First-principles data

## rock salt lead telluride
rev-vdW-DF2 results
unit cell volume (Z = 4): 276.7 Å³
volume per atom: 34.59 Å³

## antifluorite magnesium germanide [Fm-3m, cubic]
DFT-PBE results
cell volume (Z = 4): 263.8 Å³

## GaAlIn4P3Sb3 [Pmm2]
DFT-PBEsol results
unit cell volume: 332.4 Å³
number of formula units Z: 1
volume per atom: 27.70 Å³

## ScAs (scandium arsenide) [P63/mmc, hexagonal]
DFT-HSE06 results
volume of the conventional unit cell: 84.27 Å³
number of atoms in the cell: 4

## TaWS3Se [P3m1, trigonal]
rev-vdW-DF2 results
cell volume (Z = 1): 115.7 Å³

## BaZn2Ga2 [I4/mmm]
DFT-r2SCAN results
cell volume V: 219.1 Å³
number of formula units Z: 2

## NaCl-type indium arsenide
DFT-r2SCAN results
cell volume (8 atoms): 183.0 Å³

## Li2Ag2TiS4 [C222, orthorhombic]
PET-MAD-S 1.6 (machine-learned potential) results
unit cell volume: 441.3 Å³
number of formula units Z: 2

## AlPO4 (aluminum phosphate) [P21, monoclinic]
DFT-HSE06 results
volume of the unit cell (12 atoms): 191.8 Å³

## K2MgCdBr6 [Pmn21]
DFT-r2SCAN results
volume of the conventional unit cell: 591.0 Å³
number of atoms in the cell: 20

## Au2Ag2Ga [P4/mbm, tetragonal]
MACE-MPA-0 (machine-learned potential) results
conventional cell volume (Z = 2): 192.5 Å³
volume per atom: 19.25 Å³

## PbCd6HgSe8 [Pm, monoclinic]
DFT (LDA) results
unit cell volume (16 atoms): 459.3 Å³